Calculated properties

DFT-r2SCAN gives AuBaSn in P-6m2 (remark: doubtful: it relaxed to a cell whose proportions differ from the given one's by over 8%) a unit cell volume of 94.55 Å³, a number of atoms in the cell of 3 and a volume per atom of 31.52 Å³.